Simulation summary

Calculations on half-Heusler LiCdN (F-43m) with DFT (LDA) yield an average volume per atom of 12.1 Å^3/atom.
Calculations on Zn2H2BF5 (Cm, #8) with DFT (r2SCAN) yield an average volume per atom of 12.0 Å^3/atom.